First-principles data

## SnAl2CaO6 (R3)
DFT-LDA results
E_f: -2.95 eV per atom